We ran the learned potential PET-MAD, at its own relaxed structure and not DFT's on Ga₇O₆ (#10) and found that its volume V after geometry optimisation with a machine-learned force field is 12.92 Å³ per atom, its MLIP formation energy (MLIP-relaxed structures) is -1.442 eV/atom and its ML-potential decomposition energy (negative if stable, all structures relaxed with the same potential) is 169 meV per atom. We ran r2SCAN on MgPd₆As₂ (#12) and found that its 400–700 nm absorption cross section per volume of a sphere in water in the small-particle limit is 22 μm²/μm³ and its 700–1350 nm absorption cross section per volume of a sphere in water in the small-particle limit is 4.9 μm²/μm³. We ran r2SCAN on Ti₈PdAg₃ (#123) and found that its product of resistivity and electron mean free path along the least favourable axis is 18.3 ×10⁻¹⁶ Ω m². When Ce₂PtIn₈ (#123) is calculated with r2SCAN, the In 5s orbital occupancy per atom is 1.1, the occupied In 5s band center relative to the Fermi level is -5.54 eV, the In 5p orbital occupancy per atom is 1.9 and the occupied In 5p band center relative to the Fermi level is -3.05 eV.